Simulation summary

According to r2SCAN+rVV10, HgAuI3 (Cc) has a volume of the unit cell of 760.0 Å³, a number of atoms in the cell of 20 and a volume per atom of 38.00 Å³.

At the r2SCAN level, CuGaSeS (#25) shows a unit cell volume of 80.44 Å³ and a number of atoms in the cell of 4.

According to r2SCAN, Ni6Cu5Sb (#10) has a conventional cell volume of 138.7 Å³ and a number of atoms in the cell of 12.

According to r2SCAN+rVV10, CaBeF4 (#141) has a volume of the conventional unit cell of 284.2 Å³ and a number of atoms in the cell of 24.